First-principles data

Crystal	Space group	Method	Result
CaAl2O4	P21/m	MACE-MPA-0 (machine-learned potential)	unit cell volume 149.4 Å³; number of atoms in the cell 14; volume per atom 10.67 Å³
cubic Cu	Fm-3m	DFT (PBE)	unit cell volume (4 atoms) 47.36 Å³; volume per atom 11.84 Å³